| Crystal | Symmetry | System | Theory | Remark | Result | experiment |
|---|---|---|---|---|---|---|
| scheelite-type YVO4 | I41/a | -4.5% uniaxial strain along [001], other dimensions held | r²SCAN | doubtful | electron band mass 3.35 mₑ | - |
| SnTa3S6 | P6_3/mcm | p-type transport | r2SCAN with spin–orbit coupling | The undoped crystal's own electrons and holes change the coefficient by 10 μV/K or more up to 10²¹ per cm³ at 300 K, up to 10²¹ at 600 K and up to 10²¹ at 900 K, and the second set's often at heavier doping and lower temperature too. Those values hang on the overlap, and on giving electrons and holes the same relaxation time. r2SCAN can close a real gap. HSE06 gives these bands no gap | (PF/τ)_max (300 K) 1.5 ×10¹⁰ W/(m K² s); (PF/τ)_max (600 K) 5.4 ×10¹⁰ W/(m K² s); (PF/τ)_max (900 K) 11 ×10¹⁰ W/(m K² s) | - |
| Sr3Cu2Zn4 | C2/m | - | r²SCAN | - | density of states at the Fermi level 0.66 per eV per atom | - |
| Ag2BiAlS4 | Pmn21 | - | r²SCAN | - | average QTAIM atomic volume of Ag 22.1 Å3; average QTAIM atomic volume of Bi 26.1 Å3; average QTAIM atomic volume of Al 5.3 Å3; average QTAIM atomic volume of S 28.9 Å3 | - |
| ZrTaTe4 | P-3m1 | - | r2SCAN+rVV10 | - | L* 63; CIELAB red-green coordinate a* 11; yellowness (b*) 8; C* value in CIELAB color space 14 | - |
| BaMg3Rh | Pm-3m | - | r²SCAN | - | plasma energy 4.15 eV; Fermi-surface rms average of vF 5.63 ×10⁵ m/s; product of electrical resistivity ρ and carrier mean free path λ 17.6 ×10⁻¹⁶ Ω m² | - |
| Tl3VO4 | Imm2 | - | r²SCAN | without LO-TO splitting | top zone-centre optical mode 833 1/cm | - |
| Te2O5 | P21 | F on O's site, site 2a at 0.12 0.35 0.49, in equilibrium with the phases into which the crystal would decompose | r2SCAN with HSE06 band edges | - | defect formation enthalpy with the Fermi energy at midgap 0.01 eV | - |
| CaCO3(0001) [R-3c]/YOF(0001) [R-3m] stack | - | - | r2SCAN+rVV10 | - | work of separation 0.71 J/m²; closest atomic contact across the interface 2.22 Å; interfacial dipole 0.33 eV | - |
| MgGa2S4 | R3m | - | optB88-vdW | doubtful | directional harmonic mean hole mass ⟨1/mh*⟩⁻¹ 0.874 mₑ | - |
| V2MoO8 | Cmm2 | - | GGA-PBEsol | - | calculated lowest direct band-gap energy E_dir 1.198 eV | - |
| GeSe | P2_13 | - | r2SCAN+rVV10 | - | ρ 5.34 g/cm³; cohesive energy of the solid 3.56 eV atom⁻¹ | GeSe (Pnma): density = 5.6 g/cm³, cohesive energy = 642 kJ/mol (heats of formation) |